{"compound": "orthorhombic GaLaO3", "space_group": "Imma, No. 74", "method": "DFT (PBE)", "cell volume V [Å³]": 242.8, "number of formula units Z": 4}